Calculated properties

## SrYb(OH)2Br2 (P3m1)
r2SCAN meta-GGA results
volume: 18.7 Å³ per atom

## CuGaSnS4 (I-4, #82)
HSE06 hybrid DFT results
volume: 22.0 Å³ per atom